First-principles data

SevenNet-l3i5 (machine-learned potential) gives Sr$_{3}$PbH$_{2}$ (Cmcm, orthorhombic) (remark: doubtful: it relaxed to a cell whose proportions differ from the given one's by over 8%) a formation energy from the elements of -0.6 eV per atom.

r2SCAN predicts that Na$_{2}$AcOsO$_{6}$ (P2$_{1}$/c, monoclinic) has an average Bader volume of Na of 8.4 Å^3, an average Bader volume of Ac of 22.4 Å^3, an average Bader volume of Os of 9.4 Å^3 and an average Bader volume of O of 15.0 Å^3.

r2SCAN gives SrCu$_{2}$Se$_{2}$ (P$\bar{3}$m1, trigonal) an E(VB) − E(VB−1) of 0.00 eV.

r2SCAN gives Hf$_{5}$ZrO$_{3}$ (P31m, trigonal) a volume per atom of 15 Å^3/atom.

r2SCAN gives Ru4AlGe3 (P4/mmm) a volume per atom of 13 Å^3/atom.

r²SCAN with HSE06 band edges gives W on Nb's site in Ba3ZnNb2O9 (P-3m1) (remark: further charges may be stable) a zero-phonon line for hole capture in charge state 0 of 3.64 eV, a Franck–Condon shift for hole capture at charge 0 of 0.84 eV, an average phonon energy for hole capture in charge state 0 of 80 meV, a lower bound on the electron–phonon coupling strength (Huang–Rhys S) for hole capture at defect charge 0 of 10.5, a classical barrier for nonradiative hole capture in charge state 0 of 2.35 eV and a luminescence band maximum for radiative capture of a hole by the defect with charge 0 of 2.81 eV.

PBEsol gives BaRh$_{2}$GeAs (I4mm, tetragonal) (-1.5% biaxial strain in the (001) plane) a lowest zone-centre optic mode frequency (negative when imaginary) of 85.07 cm-1.

r2SCAN gives K$_{2}$Hf(BO$_{3}$)$_{2}$(0001) (R$\bar{3}$m, rhombohedral) a surface ionisation energy of 3.9 eV.

r2SCAN gives Ba$_{8}$PdAg$_{2}$Au (P2/m, monoclinic) an average Bader volume of Ba of 46.3 Å^3, an average Bader volume of Pd of 50.8 Å^3, an average Bader volume of Ag of 57.7 Å^3 and an average Bader volume of Au of 56.9 Å^3.

r²SCAN+U predicts that Sr4CoTaO8 (Cmmm) has a Sr RMS displacement per axis at 0 K of 0.039 Å, a Co RMS displacement per axis at 0 K of 0.033 Å, a Ta RMS displacement per axis at 0 K of 0.026 Å and an O RMS displacement per axis at 0 K of 0.057 Å.

PBEsol+D3(BJ) gives Cu2ZnSnSe2S2 (Pmn21) (remark: doubtful: it includes the strain energy of another functional's geometry) an enthalpy of mixing ΔH$_{mix}$ from the Pmn21 end members Cu$_{2}$ZnSnS$_{4}$ and Cu$_{2}$ZnSnSe$_{4}$ of 7.117 meV per atom.

r2SCAN predicts that Ba$_{3}$PtAu$_{2}$ (Cmmm, orthorhombic) has a real relative permittivity (n² − k²) at 633 nm of 5.4 and an imaginary relative permittivity (2nk) at 633 nm of 6.0.

r2SCAN predicts that RbK2P (Fm-3m) has a formation energy from the elements of -0.3 eV per atom.

MACE-MPA-0 (machine-learned potential) predicts that RbSe3Br (R3m) has a formation energy from the elements of -0.4 eV per atom.

r2SCAN predicts that CaScZnGa (F$\bar{4}$3m, cubic) has a bare plasma frequency ω$_{pl}$ of 4.15 eV, an rms Fermi velocity ⟨v_F²⟩^(1/2) of 5.53 ×10⁵ m/s and a ρ$_{0λ}$ product of 17.0 ×10⁻¹⁶ Ω m².

r2SCAN predicts that Na4Pu3SbS8 (R-3m) has a calculated band-gap energy of 0.9 eV.

r²SCAN+rVV10 predicts that C$_{24}$H$_{24}$I$_{2}$S$_{2}$Si$_{2}$ (P$\bar{1}$, triclinic) has a bulk modulus B of 11 GPa.

r²SCAN+rVV10 predicts that F-43m CdS(100) on P-4m2 AlInP2(001) [zincblende (100)], fit 4 (remark: not checked against measurements) has a VBM of CdS relative to AlInP$_{2}$ of -0.51 eV and a CBM of CdS relative to AlInP$_{2}$ of -0.79 eV.

r2SCAN predicts that CsClO4 (Pnma) has a cesium phonon band centre of 56 cm-1, a chlorine phonon band centre of 643 cm-1 and an oxygen phonon band centre of 468 cm-1.

r²SCAN+rVV10 gives GeSiTe$_{3}$ (P$\bar{1}$, triclinic) a formation energy from the elements of -0.1 eV per atom.

r2SCAN predicts that Ba$_{2}$Pt$_{4}$CuZn$_{3}$ (P$\bar{4}$m2, tetragonal) has a real relative permittivity (n² − k²) at 633 nm of -1.6 and an imaginary relative permittivity (2nk) at 633 nm of 16.

r2SCAN gives Nb5Ag2 (I4/mmm) (-1.2% biaxial strain in the (110) plane) a volume per atom of 18 Å^3/atom.

r2SCAN predicts that ScGaO$_{3}$ (C2/c, monoclinic) has a formation energy from the elements of -3.0 eV per atom.

HSE06 predicts that SbAsTe3 (Pnma) has a calculated direct gap E$_{g}$^dir of 0.91 eV, a calculated fundamental gap including spin–orbit effects of 0.67 eV and a calculated min. direct gap (incl. SOC) of 0.72 eV.